Calculated properties

Y₂Ni₄AuGe₃ (space group P4̄m2, #115) was studied in r2SCAN, where its Fermi-level density of states equals 0.65 per eV per atom.
Ag₂HgGeSe₂S₂ (space group Fmm2, #42) was studied in r2SCAN+rVV10, where its number of electrons in occupied 4d states per Ag atom equals 9.8, its mean energy of the filled silver 4d states measured from the valence band edge equals -3.37 eV, its number of electrons in occupied 5d states per Hg atom equals 10, its mean energy of the filled mercury 5d states measured from the valence band edge equals -6.90 eV, its number of electrons in occupied 4s states per Ge atom equals 1.3 and its mean energy of the filled germanium 4s states measured from the valence band edge equals -10.41 eV.
Holes in AuTe2Cl (space group Cmcm) was studied in HSE06 with spin–orbit coupling, where its Seebeck coefficient at room temperature and a carrier concentration of 1e+20 cm⁻³ equals 22 μV K⁻¹.
Within r2SCAN with spin–orbit coupling, Sr2PdZrO6 (space group P21/c) (remark: The undoped crystal's own electrons and holes change the coefficient by 10 μV/K or more up to 10¹⁸ per cm³ at 900 K, and the second set's often at heavier doping and lower temperature too. Those values hang on the gap, and on giving electrons and holes the same relaxation time. r2SCAN usually makes a gap too narrow. HSE06 gives these bands a gap of 2.92 eV) is found to have a Seebeck coefficient along the maximum-conductivity direction at zero doping and T = 900 K of -774 μV K⁻¹, a zero-doping Seebeck coefficient at 900 K in the second most conductive principal direction of -760 μV K⁻¹ and an intrinsic Seebeck coefficient along the least conductive principal axis at 900 K of -755 μV K⁻¹.
Within r2SCAN+rVV10, TlCeCuSe₃ (space group Cmcm, #63) is found to have an E_f of -1.16 eV atom⁻¹.
Within PBEsol, the (112̄0) surface plane of Ba₂Zn₂O₂SeTe (space group P3m1, #156) (d_slab = 10.5 Å) is found to have a surface IP of 4.20 eV.
Within r2SCAN, NaBC (space group P63/mmc) is found to have an a-axis length of 2.808 Å, a lattice parameter c of 8.306 Å, a ρ of 2.682 g/cc and a mean NN distance of 1.959 Å.
Within PET-OMat-S (machine-learned potential), BaZn₃Al (space group I4mm, #107) is found to have a lowest ω_opt(Γ) (< 0 if imaginary) of 59.32 1/cm.